{"formula": "SrPdGa2", "sg": "R-3m", "xc": "r2SCAN", "magnetic moment [Bohr magnetons per atom]": 0.2}
{"formula": "InAlTe2", "sg": "P63mc", "xc": "HSEsol", "calculated min. direct gap [eV]": 1.70, "mass density [g/cm^3]": 4.94, "energy above the lowest-energy combination of other phases [meV atom⁻¹]": 24}
{"formula": "Nb3Se5Cl7", "sg": "P21/m", "xc": "r²SCAN+rVV10", "energy of cohesion [eV/atom]": 4.11}
{"formula": "Ti4LiAg", "sg": "P4/mmm", "xc": "HSE06", "calculated band gap Eg [eV]": 0.0}